{"compound": "Co3RhIr4", "space_group": "Pmma", "method": "r²SCAN", "electric field gradient Vzz at Rh [×10²¹ V/m²]": 1.20}